According to r2SCAN+U shifted to the HSE06 gap, MnZnO₃ in #12 has a static refractive index n(0) of 2.41, an electronic dielectric constant of 5.79, a real refractive index (589 nm) of 2.55, a static electronic birefringence of 0.079, a birefringence Δn at 589 nm of 0.114 and an Abbe number V_d of 13.

According to r2SCAN, Ti2CoAs in P21/m has a calculated E_gap of 0.00 eV.